Simulation summary

According to LDA, orthorhombic yttrium oxide (Y2O3) [Pbcn] has a unit cell volume of 268.4 Å³, a number of formula units Z of 4 and a volume per atom of 13.42 Å³. According to PBEsol, Ba2Hf2P3Cl3 [P-6m2] has a unit cell volume of 238.6 Å³ and a number of atoms in the cell of 10. At the r2SCAN+rVV10 level, tetragonal lithium rhodium carbide (Li2Rh2C) [P4/mmm] shows a unit cell volume (Z = 1) of 63.00 Å³. At the r2SCAN level, rock-salt LiCl [Fm-3m] shows a unit cell volume (Z = 4) of 132.0 Å³ and a volume per atom of 16.50 Å³. According to PBEsol, orthorhombic tantalum niobium carbide (Ta2NbC3) [Immm] has a unit cell volume (12 atoms) of 131.8 Å³. According to PET-OMAD-S (machine-learned potential), orthorhombic strontium copper titanium selenide (SrCu2TiSe4) [Ama2] has a unit cell volume of 737.9 Å³ and a number of formula units Z of 4. According to r2SCAN, Zr2CAs [P63/mmc] has a unit cell volume of 132.0 Å³ and a number of formula units Z of 2. At the r2SCAN level, monoclinic SnGeTe2 [C2/m] shows a unit cell volume of 712.5 Å³ and a number of atoms in the cell of 24.